DFT results

Crystal, Symmetry, Case, Functional, Surface energy [J/m²]
CoNiAl2(110) surface, P4/mmm, 6.1 Å thick film, GGA-PBE, 1.78